[r2SCAN+rVV10] Br6K2Nb (space group P2_1/c): total magnetic moment per atom = 0.11 Bohr magnetons per atom
[PBE0] α-F3Ga, with r2SCAN cell and atomic positions: calculated band gap = 8.51 eV [measured: band gap 9.8 eV]
[r2SCAN+rVV10] MgCl2·10H2O (space group C2/m): energy above the ground-state hull = 1 meV/atom, cohesive energy = 3.62 eV atom⁻¹, ρ = 1.66 g cm⁻³
[r2SCAN, from the elastic constants] AsGePZn (space group I2_12_12_1): polycrystalline longitudinal sound velocity = 5.46 km/s, polycrystalline transverse sound velocity = 3.21 km/s, elastic Debye temperature = 380 K
[r2SCAN+rVV10] cubic LaH2(111)/hexagonal MoTe2(0001) interface: d_min (film–substrate) = 3.26 Å, interface dipole Δ = -1.97 eV
[r2SCAN meta-GGA] Au5Pt4 (space group I4/mmm): L* = 84, CIELAB a* = 0.00, colour coordinate b* = 4, chroma C* = 4
[r2SCAN meta-GGA] Na3NpO4(OH)2·2H2O (space group P2_1/c): 1D u_rms(Na) at 0 K = 0.072 Å, 1D u_rms(Np) at 0 K = 0.031 Å, 1D u_rms(O) at 0 K = 0.071 Å, 1D u_rms(H) at 0 K = 0.131 Å
[HSE06 hybrid DFT] Ag2PbS4Sr (space group I-42m), uniaxial strain ε = +0.75% along [100]: average DOS within approximately ±0.2 eV of the Fermi level = 0.499 states/eV per atom, energy difference ΔE with respect to the unstrained lattice = 0.339 meV/atom, σ (uniaxial, tension positive) = 0.596 GPa
[r2SCAN+rVV10] SiO2-La2O3 glass (molar ratio 75:25) (remark: a learned potential made the glass): amorphous limit of thermal conductivity (Cahill–Pohl) at 300 K = 0.85 W m⁻¹ K⁻¹, Cahill minimum lattice thermal conductivity κ_min at high temperature = 0.93 W m⁻¹ K⁻¹, P-wave velocity VP = 4.77 km/s, shear-wave velocity VS = 2.50 km/s
[DFT (PBEsol)] ordered Mg0.25Cd0.75O (space group Pmmm), ε_biax = +3% in the (001) plane, all other strains zero (remark: doubtful: two programs disagree under PBEsol): energy difference ΔE with respect to the unstrained lattice = 20.13 meV/atom
[r2SCAN meta-GGA] AgAu3Ga (space group P2_1/m): number of 4p electrons per gallium atom in filled states = 2.3, occupied Ga 4p band centre relative to EF = -4.47 eV
[r2SCAN+SOC] CoTaTe2 (space group P3m1), conduction electrons (remark: The undoped crystal's own electrons and holes change the coefficient by 10 μV/K or more up to 10¹⁹ per cm³ at 600 K and up to 10²⁰ at 900 K, and the second set's often at heavier doping and lower temperature too. Those values, of which some even have their sign reversed, hang on the gap, and on giving electrons and holes the same relaxation time. r2SCAN usually makes a gap too narrow. HSE06 gives these bands a gap of 0.70 eV): 900 K Seebeck coefficient when doped to 1e+18 carriers per cubic centimeter = 17 μV K⁻¹, 900 K Seebeck coefficient when doped to 1e+19 carriers per cubic centimeter = -26 μV K⁻¹, 900 K Seebeck coefficient when doped to 1e+20 carriers per cubic centimeter = -282 μV K⁻¹, 900 K Seebeck coefficient when doped to 1e+21 carriers per cubic centimeter = -216 μV K⁻¹
[r2SCAN+rVV10] AmGeKS4 (space group P2_1): number of 3p electrons per potassium atom in filled states = 6.0, band center ε_3p − E_VBM of occupied K states = -13.33 eV, number of 6d electrons per americium atom in filled states = 1.9, number of 5f electrons per americium atom in filled states = 6.3, band center ε_5f − E_VBM of occupied Am states = -0.80 eV, number of 4s electrons per germanium atom in filled states = 1.1
[r2SCAN meta-GGA] Cd2OS (space group I-42d), V_Cd⁰ center, Cd-rich conditions: variation of the total magnetic moment = 0.0 μ_B
[HSE06+SOC] rock-salt GeSe, p-type transport: 300 K Seebeck coefficient when doped to 1e+18 carriers per cubic centimeter = 213 μV K⁻¹, 300 K Seebeck coefficient when doped to 1e+19 carriers per cubic centimeter = 88 μV K⁻¹, 300 K Seebeck coefficient when doped to 1e+20 carriers per cubic centimeter = 38 μV K⁻¹
[r2SCAN+rVV10] AlBa (space group P6_3/mmc): width of the energy range where the principal components of Re ε differ in sign = 0.00 eV, ⟨ε2^inter⟩ (800–2500 nm) = 21